orthorhombic Co2P (dicobalt phosphide) (Pnma) | DFT-r2SCAN | C11: 217 GPa | C12: 152 GPa | C13: 167 GPa | C22: 323 GPa | C23: 160 GPa | C33: 428 GPa
monoclinic Pb3Zr2TiO9 (Cm) | DFT-r2SCAN | C11: 158 GPa | C12: 63.5 GPa | C13: 101 GPa | C22: 229 GPa | C23: 98.1 GPa | C33: 207 GPa
CaMg(TeO3)2 (C2/c) | DFT-r2SCAN | C44: 8.5 GPa | C55: 25.7 GPa | C66: 27.3 GPa | C15: -3.7 GPa | C25: 0.2 GPa | C35: 15.5 GPa
triclinic C4H20Cl4CoN2O4 (P-1) | r2SCAN+U+rVV10 | C45: 0.9 GPa | C46: 1.2 GPa | C56: -0.5 GPa
SrZr(AsO4)2 (P-3m1) | DFT-r2SCAN | C11: 158 GPa | C12: 81.2 GPa | C13: 31.1 GPa | C33: 102 GPa | C44: 39.4 GPa | C14: 16.2 GPa
rhombohedral Ca3RuO6 (R-3) | DFT-r2SCAN | C11: 193 GPa | C12: 78.7 GPa | C13: 87.7 GPa | C33: 148 GPa | C44: 40.4 GPa | C14: 1.7 GPa
triclinic La2Ti3O9 (P-1) | DFT-r2SCAN | C44: 47.4 GPa | C55: 21.9 GPa | C66: 50.7 GPa | C14: 9.3 GPa | C15: 9.3 GPa | C16: -1.3 GPa
orthorhombic TiRuP (Pnma) | DFT-r2SCAN | C11: 351 GPa | C12: 159 GPa | C13: 141 GPa | C22: 346 GPa | C23: 193 GPa | C33: 419 GPa
tetragonal SrCa2Al (P4/mmm) | DFT-r2SCAN | C11: 42.0 GPa | C12: 6.7 GPa | C13: 15.8 GPa | C33: 34.2 GPa | C44: 16.8 GPa | C66: 16.6 GPa
rhombohedral GaCrTi3Se8 (R3m) | DFT-r2SCAN | C11: 104 GPa | C12: 35.9 GPa | C13: 30.1 GPa | C33: 108 GPa | C44: 30.3 GPa | C14: 6.4 GPa
Sb3As2 (R-3m) | r2SCAN+rVV10 | C11: 116 GPa | C12: 42.5 GPa | C13: 60.3 GPa | C33: 99.6 GPa | C44: 53.0 GPa | C14: -22.5 GPa
monoclinic LaZnIn4 (P21/m) | DFT-r2SCAN | C44: 4.0 GPa | C55: 17.6 GPa | C66: 27.8 GPa | C15: -0.6 GPa | C25: -0.1 GPa | C35: -0.4 GPa
Ag2CuTaTe4 (P-42m) | r2SCAN+rVV10 and r2SCAN | C11: 49.3 GPa | C12: 13.5 GPa | C13: 16.0 GPa | C33: 53.0 GPa | C44: 14.2 GPa | C66: 9.0 GPa
orthorhombic Ba4GeSiS8 (Pmc21) | r2SCAN+rVV10 | C11: 83.2 GPa | C12: 19.1 GPa | C13: 29.0 GPa | C22: 50.7 GPa | C23: 32.3 GPa | C33: 80.6 GPa
orthorhombic Ba2AuS3 (Immm) | r2SCAN+rVV10 | C11: 71.5 GPa | C12: 23.5 GPa | C13: 25.7 GPa | C22: 125 GPa | C23: 27.9 GPa | C33: 130 GPa
tetragonal Ir4PtAl5 (P4/mmm) | DFT-r2SCAN | C11: 424 GPa | C12: 118 GPa | C13: 198 GPa | C33: 286 GPa | C44: 122 GPa | C66: 124 GPa
monoclinic Ca3Y4S8 (C2/m) | DFT-r2SCAN | C46: -0.2 GPa
triclinic Ba2LaGaSe5 (P-1) | r2SCAN+rVV10 | C44: 18.6 GPa | C55: 18.4 GPa | C66: 24.6 GPa | C14: 1.3 GPa | C15: 0.8 GPa | C16: -8.6 GPa
cubic PtIn6Si2O9 (Fm-3m) | DFT-r2SCAN | C11: 201 GPa | C12: 121 GPa | C44: 82.9 GPa
MgPt9Zn2 (P4/mmm) | DFT-r2SCAN | C11: 291 GPa | C12: 190 GPa | C13: 191 GPa | C33: 294 GPa | C44: 106 GPa | C66: 105 GPa
monoclinic Y2ZnSi (P21/m) | DFT-r2SCAN | C46: 7.1 GPa
orthorhombic Sc6CuGa5 (Cmmm) | DFT-r2SCAN | C11: 169 GPa | C12: 17.5 GPa | C13: 74.4 GPa | C22: 167 GPa | C23: 71.9 GPa | C33: 114 GPa
monoclinic C2H5N4Cl (P21) | r2SCAN+rVV10 | C44: 5.9 GPa | C55: 6.9 GPa | C66: 12.8 GPa | C15: 2.3 GPa | C25: -2.2 GPa | C35: 0.2 GPa
cubic V6AuGe (Pm-3) | DFT-r2SCAN | C11: 281 GPa | C12: 80.5 GPa | C44: 75.5 GPa
cubic Pt7Ge (Fm-3m) | DFT-r2SCAN | C11: 306 GPa | C12: 222 GPa | C44: 48.5 GPa
monoclinic Cu3SnSe3S (Cm) | DFT-r2SCAN | C44: 35.4 GPa | C55: 35.3 GPa | C66: 14.3 GPa | C15: 0.0 GPa | C25: 0.6 GPa | C35: 0.4 GPa
monoclinic VNi6Pt2 (C2/m) | DFT-r2SCAN | C44: 125 GPa | C55: 127 GPa | C66: 148 GPa | C15: 3.3 GPa | C25: 3.0 GPa | C35: -3.3 GPa
triclinic Zr13Zn2 (P-1) | DFT-r2SCAN | C11: 148 GPa | C12: 61.9 GPa | C13: 79.9 GPa | C22: 151 GPa | C23: 69.8 GPa | C33: 148 GPa
HfFeSi (Pnma) | DFT-r2SCAN | C11: 289 GPa | C12: 141 GPa | C13: 77.0 GPa | C22: 238 GPa | C23: 112 GPa | C33: 302 GPa
ZrCuAuIn (F-43m) | DFT-r2SCAN | C11: 153 GPa | C12: 125 GPa | C44: 62.3 GPa
tetragonal CuGaSnS4 (I-4) | DFT-r2SCAN | C11: 64.1 GPa | C12: 30.1 GPa | C13: 36.9 GPa | C33: 70.9 GPa | C44: 36.7 GPa | C66: 34.3 GPa
orthorhombic V6Fe5Co (Immm) | DFT-r2SCAN | C11: 260 GPa | C12: 78.6 GPa | C13: 53.2 GPa | C22: 226 GPa | C23: 80.4 GPa | C33: 251 GPa